DFT results

At the BEEF-vdW level, Mo3N (P6322, no. 182) shows a unit cell volume of 106.9 Å³ and a number of formula units Z of 2.

According to PBEsol, VNbTi2O8 (C222, no. 21) has a unit cell volume of 279.0 Å³ and a number of formula units Z of 2.

According to PBEsol, SnSi2Ge2 (Cm, no. 8) has a unit-cell volume of 472.9 Å³ and a number of formula units Z of 4.

At the PET-OMAD-S (machine-learned potential) level, rock-salt AgCl (Fm-3m) shows a unit-cell volume of 161.5 Å³, a number of formula units Z of 4 and a volume per atom of 20.19 Å³.

According to r2SCAN+rVV10, Ga2BN2P (Imm2, no. 44) has a unit cell volume of 138.4 Å³ and a number of atoms in the cell of 12.

At the r2SCAN level, Sc2AgTlTe4 (Cmcm, no. 63) shows a volume of the conventional unit cell (32 atoms) of 945.9 Å³.

According to rVV10, Pb2TiRuO6 (P4/mmm) has a cell volume of 126.8 Å³, a number of atoms in the cell of 10 and a volume per atom of 12.68 Å³.

According to r2SCAN, DyPtBi (F-43m) has a cell volume V of 298.9 Å³ and a number of atoms in the cell of 12.

At the LAK level, B2 InPd shows a volume of the conventional unit cell of 37.54 Å³ and a number of atoms in the cell of 2.

At the revTPSS level, Al3Pd2Sm (P6/mmm, no. 191) shows a volume of the unit cell (6 atoms) of 105.5 Å³.

At the PET-MAD-S 1.6 (machine-learned potential) level, Cu2Bi2Sr2S4TeSe (Amm2, no. 38) shows a volume of the unit cell of 609.4 Å³, a number of formula units Z of 2 and a volume per atom of 25.39 Å³.

According to PBEsol, AlFeMn2Ta2 (Cmcm, no. 63) has a unit cell volume of 318.3 Å³, a number of atoms in the cell of 24 and a volume per atom of 13.26 Å³.

At the SevenNet-0 (machine-learned potential) level, Ti2CO (P4/mmm, no. 123) shows a volume of the conventional unit cell (Z = 1) of 40.34 Å³ and a volume per atom of 10.08 Å³.

According to HSE06, PbLi2O3 (C2/c, no. 15) has a unit cell volume of 254.9 Å³ and a number of formula units Z of 4.

At the PET-OMAD-S (machine-learned potential) level, Y6InBiO2 (Fm-3m) shows a unit cell volume of 848.0 Å³ and a number of atoms in the cell of 40.

At the PBEsol level, AlGa2B2As5 (Cm, no. 8) shows a unit-cell volume of 376.9 Å³, a number of atoms in the cell of 20 and a volume per atom of 18.84 Å³.

According to MACE-MPA-0 (machine-learned potential), MgSnO3 (Cm) has a unit-cell volume (Z = 4) of 231.3 Å³.

According to PBEsol, PtGe2 (Fm-3m, no. 225) has a cell volume (Z = 4) of 215.8 Å³.

According to r2SCAN, MoNb (R-3m, no. 166) has a volume of the unit cell (hexagonal axes, 6 atoms) of 103.2 Å³.

At the r2SCAN level, PtAu8 (I4/mmm) shows a conventional cell volume (Z = 2) of 312.8 Å³.

At the rev-vdW-DF2 level, PtPdI8 (Pmmm, no. 47) shows a volume of the unit cell of 334.5 Å³ and a number of formula units Z of 1.

According to r2SCAN, HfVSi (P4/nmm) has a conventional cell volume (Z = 2) of 94.92 Å³ and a volume per atom of 15.82 Å³.

According to r2SCAN, TaHoC2 (R-3m, no. 166) has a conventional cell volume (hexagonal axes) of 155.6 Å³ and a number of atoms in the cell of 12.

According to r2SCAN, TiV3C (Pnma) has a unit cell volume of 240.4 Å³ and a number of formula units Z of 4.